Simulation summary

Calculations on the (001) surface of BaAc2O4 [Pnma] with RPBE yield an adsorption energy of C by RPBE of 4.64 eV. Calculations on YLuBiO2 [I4mm] with GGA-PBEsol yield a bulk modulus of 77 GPa.